DFT results

Crystal, Symmetry, Case, Method, Remark, Result, observed
magnesium yttrium scandium oxide MgYSc2O, "P4/mmm, no. 123", -, MS-PBEl, -, E_form -1.18 eV/atom, -
lanthanum copper gold silicide La2Cu4AuSi3, "P-4m2, no. 115", -, r²SCAN, -, density of states at the Fermi level with spin-orbit coupling 0.37 per eV per atom, -
lanthanum zinc germanide La5Zn4Ge, "P4/mmm, no. 123", -, r²SCAN, -, absorptive part of the interband relative permittivity at 3 eV 10; absorptive part of the interband relative permittivity at 5 eV 6.3, -
lanthanum bismuth oxide La2BiO5, "P21/c, no. 14", electrons, HSE06 + SOC, -, thermoelectric power (TEP) at 900 K with doping of 1e+18 per cubic centimetre -6 μV K⁻¹; thermoelectric power (TEP) at 900 K with doping of 1e+19 per cubic centimetre -11 μV K⁻¹; thermoelectric power (TEP) at 900 K with doping of 1e+20 per cubic centimetre -57 μV K⁻¹; thermoelectric power (TEP) at 900 K with doping of 1e+21 per cubic centimetre -81 μV K⁻¹, -
AgMg(CO3)2, P-1, -, r²SCAN, -, largest phonon frequency in the Brillouin zone 1564 cm-1; highest LO phonon frequency at Γ 1557 cm-1; mean vibrational frequency 557 cm-1; Debye temperature from the mean phonon frequency 1068 K; largest phonon DOS gap 235 cm-1; energy of zero-point lattice vibrations 103.6 meV atom⁻¹, -
Ga1 La1 O1 S1 Se1, "P21/m, no. 11", -, PBEsol, -, static ε_r 22.8, -
yttrium in aluminum at 750 K, -, -, r²SCAN, -, solute-induced volume change ΔV per solute atom 18.1 Å³, -
La-Ir compound LaIr3, "R-3m, no. 166", -, revPBE, -, magnetization M 0.00 μB/atom, -
Cu-Ni-Sn compound Cu2NiSn, "Pmmn, no. 59", -, r²SCAN, -, real relative permittivity (n² − k²) at 633 nm -3.4; imaginary part of the dielectric constant at a wavelength of 633 nm 10, -
W-Ni compound W7Ni6, "R-3m, no. 166", "(10-11)-oriented surface, 4.1 Å film", r²SCAN, -, DOS within ~0.2 eV of E_F 1.095 states/eV per atom, -
C10H8O6Pb, "C2/c, no. 15", -, r2SCAN+rVV10, -, occupation n_2p per C atom 2.6; DOS-weighted average of E − E_VBM over occupied C 2p states -4.64 eV; occupation n_2p per O atom 4.7; DOS-weighted average of E − E_VBM over occupied O 2p states -3.18 eV, -
H3 Li1 S2, "C2/m, no. 12", -, r2SCAN+rVV10, -, E_hull 35 meV atom⁻¹; crystal binding energy relative to isolated atoms 2.95 eV/atom; D_calc 1.26 g/cc, -
rubidium silver antimonide Rb2AgSb, "Cmcm, no. 63", -, r2SCAN+rVV10 shifted to the HSE06 gap, -, computed absorption threshold measured from the band-gap energy 0.51 eV; direct absorption edge (α = 10 μm⁻¹) 2.44 eV; α_dir(589 nm) 0.50 per μm; ideal solar cell efficiency for a 0.5 μm thick absorber with direct absorption only 16.5 %, -
As3 Ge1 Sc4, "Pm-3m, no. 221", -, r²SCAN, -, bare Drude plasma energy 3.53 eV; lowest plasmon frequency 17.10 eV; α_s (opaque sample) 56 %; fraction of daylight transmitted by a 10-nm-thick film 39 %; average interband ε₂ between 800 and 2500 nm 18, -
barium yttrium ruthenium oxide Ba2YRuO6, "Fm-3m, no. 225", -, r²SCAN, -, bulk/shear modulus ratio 1.79; compressional wave velocity 6.39 km s⁻¹; S-wave velocity V_S 3.62 km s⁻¹; mean sound speed 4.02 km s⁻¹; Debye temperature 490 K; glass limit of κ_lat 1.3 W/m·K, -
Ag2 As1 In1 Se4, "P1, no. 1", -, r2SCAN+rVV10, -, C45 -3.3 GPa; C46 0.1 GPa; C56 0.2 GPa, -
hafnium telluride Hf3Te2, "I4/mmm, no. 139", +1.5% biaxial strain in the (001) plane, vdW-DF-C09, -, volume per atom 24.3 Å³ per atom, -
cubic MgAg (111) on top of rhombohedral NaYS2 (0001), -, -, r2SCAN+rVV10, -, shortest interatomic distance across the interface 2.58 angstrom; interfacial dipole shift 2.60 eV, -
Ca-In-Al compound Ca5In4Al, "P4/mmm, no. 123", -, r²SCAN, -, V_zz at the Al nucleus 0.31 ×10²¹ V/m²; Al-site field-gradient asymmetry parameter 0.00; Al quadrupolar coupling constant C_Q (absolute value) 1.09 MHz; highest-frequency Al NQR line 0.327 MHz, -
Cu5Mn2O2(PO4)4, C2, -, r2SCAN+U, -, closest P–O contact distance 1.51 angstrom; closest Mn–O contact distance 1.86 angstrom; closest Cu–O contact distance 1.88 angstrom, -
Pb4SnGeBr12, C2/m, -, r2SCAN+rVV10, doubtful: the cell and its end members may not have kept one structure, mixing enthalpy with respect to R-3m Pb2SnBr6 and R-3m Pb2GeBr6 -0.768 meV atom⁻¹, -
As2SeS2, P21/c, -, HSE06, -, electronic part of the relative permittivity (ε_el) 7.75; refractive index 2.78; optical anisotropy Δn 0.561; electronic zero-frequency reflectivity R(0) 0.222; clamped-ion polarisability 19.9 Å³ per formula unit, As2SeS2 (amorphous): refractive index = 2.55 (at 1550 nm)
C16H16CuN2O10, "P-1, no. 2", -, r2SCAN+rVV10, -, Cu atomic magnetic moment μ(Cu) 0.68 Bohr magnetons, -
zirconium titanium bromide ZrTiBr4, "Cm, no. 8", -, r2SCAN+U+rVV10, -, average Bader volume per Zr atom 15.5 Å³; average Bader volume per Ti atom 12.8 Å³; average Bader volume per Br atom 31.2 Å³, -
Zn-Al compound Zn5Al3, "Cmmm, no. 65", "(221)-oriented surface, Zn5Al3-terminated, with Zn5Al3 beneath", r²SCAN, -, "shift of the outer Al atoms toward the vacuum, relative to the slab midplane -0.03 angstrom; shift of the outer Zn atoms toward the vacuum, relative to the slab midplane -0.01 angstrom", -
RbHoS2, R-3m, at 300 K, r2SCAN+rVV10, -, κ_L 4.8 W/m·K; lattice thermal conductivity κ_l in the absence of isotopic disorder 4.8 W/m·K; phonon thermal conductivity for a grain size of 100 nm 3.4 W/m·K; thermal diffusivity due to phonons 3.3 mm²/s; isochoric volumetric heat capacity 1.47 MJ/(m³ K); anharmonic phonon linewidth as a percentage of phonon frequency (weighted by heat capacity) 1.6, -
InGa3As4, P-43m, As on In's site, r2SCAN+rVV10 with HSE06 band edges, -, "ZPL of the conduction-band-to-defect transition (initial charge state +2) 0.53 eV; relaxation energy E_rel (electron capture, initial charge +2) 0.17 eV; average phonon energy ⟨ħω⟩ for electron trapping at a defect of charge +2 23 meV; lower limit on the Huang–Rhys factor for electron capture by a center of charge +2 7.2; classical electron capture barrier ΔE_b (initial charge +2) 0.20 eV; photoluminescence peak energy for radiative recombination of a conduction-band electron with the defect in charge state +2 0.37 eV", -
sodium neptunium oxide NaNpO3, "Cc, no. 9", -, r2SCAN+U, -, volume per atom 14.4 Å³ per atom, -
hexagonal WSi2, "P6222, no. 180", -, GW (G0W0 from HSE06), -, computed band gap 0.31 eV, "WSi2 (hexagonal, P6222): band gap = 0.4 eV (film, thermal gap from intrinsic region above 800 K, metastable phase, sheet resistivity vs temperature)"
As5Se63Te32 glass, -, -, r2SCAN+rVV10, a learned potential made the glass; its conductivities tend to be high, amorphous limit of thermal conductivity (Cahill–Pohl) at 300 K 0.23 W/m·K; high-temperature limit of the Cahill-Pohl minimum thermal conductivity 0.23 W/m·K; longitudinal acoustic velocity 2.08 km s⁻¹; shear sound velocity 1.07 km s⁻¹, -
"amorphous tantalum titanium aluminum lanthanum oxide (Ti/(Ta+Ti+Al+La) = 0.3, Al/(Ta+Ti+Al+La) = 0.08, La/(Ta+Ti+Al+La) = 0.05)", -, -, r2SCAN+rVV10, a learned potential made the glass, material density 6.398 g/cc; Young's modulus 97.958 GPa; average cation coordination 5.559; average bond length d_avg 1.976 angstrom; ΔE_f -3.150 eV/atom, -
Ta-Ir compound TaIr, "Pmma, no. 51", "neutral vacancy on the Ta sublattice (V_Ta), site 2e at 0.25 0 0.05, Ta-rich", r²SCAN, -, defect formation enthalpy ΔH_f 2.38 eV, -